| Crystal | Space group | Theory | Result |
|---|---|---|---|
| FeCs$_2$Te$_2$ | No. 72 | r2SCAN+rVV10 | E$_{coh}$ per atom 3.16 eV/atom; crystal density 4.64 g/cm^3; heat of formation with spin-orbit effects included -0.859 eV/atom |
| LaSr | No. 129 | r2SCAN | E$_{coh}$ per atom 2.80 eV/atom; crystal density 4.02 g/cm^3 |